HfO₂(100) [P4₂/nmc] (distorted by relaxation) grown on InSe monolayer by r2SCAN+rVV10 (remark: this method missed its lab check) => electronic permittivity of the film along the normal 4.88
polar orthorhombic hafnium oxide (space group Pca2₁), scandium substitutional on hafnium neighboring a strontium substitutional on hafnium by HSE06 => binding energy (positive if they attract) (Sc_Hf(0) + Sr_Hf(0) → Sc_Hf–Sr_Hf(0)) 0.68 eV, binding energy (positive if they attract) (Sc_Hf(-1) + Sr_Hf(0) → Sc_Hf–Sr_Hf(-1)) 0.57 eV, binding energy (positive if they attract) (Sc_Hf(-1) + Sr_Hf(-2) → Sc_Hf–Sr_Hf(-3)) -0.29 eV
MnCo₂InC (space group P4/mmm) by r²SCAN => largest spin moment within a sphere 2.64 μB
C₁₈H₁₅Cl₃O₂ (space group P1̄) by r2SCAN+rVV10 => calculated least direct gap 2.58 eV
Hf₂Cr₃Mn (space group C2/m) by r²SCAN => states at Fermi level with spin-orbit coupling 0.71 per eV per atom, cohesive energy with spin-orbit coupling 4.28 eV/atom
RbNaTl₂I₄ (space group P2/m) by r2SCAN+rVV10 => hole mass (at 8° from the normal to the ab plane) 0.66 m_e, hole mass (at 8° from a) 1.4 m_e, hole mass (along b) 1.7 m_e
BiSbSe₂Te (space group P2₁/m) by sX-LDA (remark: doubtful) => electron effective mass 0.14 m_e
K₂PdS₂ (space group Cmc2₁) by HSE06 => calculated smallest direct gap 2.733 eV